Mg14FeSnSi8O32 (space group P-1); r2SCAN+U (remark: the magnetic order is undecided); total magnetic moment per formula unit: 4.00 μB
Cs3GaSe3 (space group P21/c); r²SCAN; total magnetic moment per formula unit: 0.00 μB
K2VO2(PO4) (space group P21/m); r²SCAN; total magnetic moment per formula unit: 0.00 μB
Bi2Cu5B4O14 (space group P-1); r²SCAN; total magnetic moment per formula unit: 1.0 μB
CsRu4As3 (space group P4/mmm); r2SCAN+rVV10; total magnetic moment per formula unit: 0.00 μB
Nb2MoSi2 (space group P4/mbm); r²SCAN; total magnetic moment per formula unit: 0.00 μB
WV2O6 (space group C2); r²SCAN (remark: not the ground state); total magnetic moment per formula unit: 4.00 μB
ZrSn2S4 (space group C2/m); r2SCAN+rVV10; total magnetic moment per formula unit: 0.00 μB
FePO4 (space group C2); r2SCAN+U; total magnetic moment per formula unit: 0.00 μB
GeS (space group P2_1/m); r2SCAN+D4; total magnetic moment per formula unit: 0.00 μB
K2BiPaO6 (space group P4/mmm); r²SCAN; total magnetic moment per formula unit: 0.00 μB
AgMgF6 (space group P-1); r²SCAN; total magnetic moment per formula unit: 0.00 μB
BeAlB4 (space group P6/mmm); r²SCAN; total magnetic moment per formula unit: 0.00 μB
RbMgAs (space group P4/nmm); GGA-PBE; total magnetic moment per formula unit: 0.00 μB
MnAgIn2Te4 (space group I-42m); HSE12s (remark: another spin order may be lower); total magnetic moment per formula unit: 4.65 μB
CrBr2 (space group C2/m); rVV10; total magnetic moment per formula unit: 0.00 μB
epsilon-Cu3Sn (space group Pmmn); r2SCAN+rVV10; total magnetic moment per formula unit: 0.00 μB
Ca3CdO4 (space group Cmmm); HSE06; total magnetic moment per formula unit: 0.00 μB
PtV3O9 (space group C2/c); r²SCAN; total magnetic moment per formula unit: 0.95 μB
GdIrSi3 (space group I4mm); PBEsol+SOC (remark: other calculations of this phase find no net moment); total magnetic moment per formula unit: 6.82 μB
Sr2LaFe3O9 (space group P-3m1); BEEF-vdW (remark: other calculations of this phase find no net moment); total magnetic moment per formula unit: 10.26 μB
PdIn7V7O28(SO4) (space group P1); r2SCANh; total magnetic moment per formula unit: 2.00 μB
NaSmO2 (space group I4_1/amd); GGA-PBEsol (remark: other calculations of this phase find no net moment); total magnetic moment per formula unit: 5.0 μB
NbCo4Mo (space group C2/m); r²SCAN (remark: another spin order may be lower); total magnetic moment per formula unit: 5.17 μB
RuNb2O5 (space group P-1); r²SCAN; total magnetic moment per formula unit: 0.00 μB
Ba2HfFeO6 (space group Fm-3m); HSE12 (remark: other calculations of this phase find no net moment); total magnetic moment per formula unit: 2.0 μB
FeWBr3Cl3 (space group Pmma); r2SCAN+U+rVV10; total magnetic moment per formula unit: 0.00 μB
ZnMnTe2 (space group Pmmm); revTPSS; total magnetic moment per formula unit: 0.00 μB
LaBiTiAlO6 (space group R3); HSE06 (remark: another spin order may be lower); total magnetic moment per formula unit: 1.0 μB
HgZn2S3 (space group Fdd2); HSE06; total magnetic moment per formula unit: 0.00 μB
TiV2Ga3 (space group Cmmm); r²SCAN; total magnetic moment per formula unit: 0.00 μB
Na3NpSb3Se8 (space group R-3m); r2SCAN+rVV10; total magnetic moment per formula unit: 0.00 μB